Q: What does r²SCAN give for AlTi2N in P6_3/mmc, hexagonal?
A: The cell volume (Z = 2) is 104.7 Å³.

Task: estimate the r²SCAN result for Mo12NbTaTi2 in I4/mmm, tetragonal.
Answer: conventional cell volume 508.6 Å³ and number of formula units Z 2